{"formula": "Tl₂InGaSe₄", "sg": "I4̄, #82", "xc": "r2SCAN+rVV10", "convex hull distance ΔE_hull [meV per atom]": 64, "cohesive energy of the solid [eV atom⁻¹]": 3.25, "density ρ [g/cm^3]": 6.50, "ΔHf (incl. SOC) [eV atom⁻¹]": -0.568}
{"formula": "Sn₂SeS₃", "sg": "Cm, #8", "xc": "r2SCAN+rVV10 and r2SCAN", "elastic constant C46 [GPa]": -15.1}